According to r2SCAN, intermetallic Mg6Rh2Pd (P-3m1, #164) has an elastic constant (C11) of 153 GPa, an elastic constant (C12) of 63.6 GPa, an elastic constant (C13) of 39.7 GPa, an elastic constant (C33) of 153 GPa, an elastic constant (C44) of 38.7 GPa and an elastic constant (C14) of -15.9 GPa.